First-principles data

With SCAN, we obtain for AlB2-type MnB2 in P6/mmm a conventional cell volume (3 atoms) of 23.46 Å³.
With r2SCAN, we obtain for Ni3CrTh8Si2O14 in Amm2 a unit cell volume (Z = 2) of 832.2 Å³ and a volume per atom of 14.86 Å³.
Calculations on AuIn₄Ni₃ in Im3̄m, #229 with HSE06 yield a conventional cell volume of 262.4 Å³, a number of formula units Z of 2 and a volume per atom of 16.40 Å³.
Calculations on CdMg₂S₃ in Cc, #9 with r2SCAN+D3(BJ) yield a volume of the conventional unit cell of 555.8 Å³ and a number of formula units Z of 4.
Calculations on B1 HfN with PBE yield a volume of the conventional unit cell (8 atoms) of 94.14 Å³.
With BEEF-vdW, we obtain for HRbS in Cmcm, #63 a conventional cell volume (12 atoms) of 336.4 Å³.
Calculations on Lu₄OsRu in I422, #97 with r2SCAN yield a unit cell volume (Z = 2) of 269.3 Å³.
Calculations on H₂INa₃ in Immm, #71 with r2SCAN yield a volume of the unit cell of 244.0 Å³ and a number of atoms in the cell of 12.
With r2SCAN+SOC, we obtain for Al₂Hf₃Li in P4/mmm, #123 a unit-cell volume of 113.4 Å³, a number of atoms in the cell of 6 and a volume per atom of 18.91 Å³.
With PBEsol, we obtain for Cd₄HgSe₅ in I4̄m2, #119 a unit-cell volume of 565.5 Å³, a number of formula units Z of 2 and a volume per atom of 28.27 Å³.
Calculations on AgAu₃Se₂ in R3̄m, #166 with r2SCAN yield a unit cell volume (hexagonal axes) of 368.6 Å³, a number of formula units Z of 3 and a volume per atom of 20.48 Å³.
With r2SCAN+rVV10, we obtain for Au₂RuTe₃ in P1, #1 a unit cell volume (78 atoms) of 1765 Å³.